Calculated properties

Task: estimate the r²SCAN with HSE06 band edges result for the Sb_Te defect in orthorhombic RuTe2 (growth conditions giving the lowest defect formation energy) (remark: further charges may be stable).
Answer: E_form (EF at midgap) 0.05 eV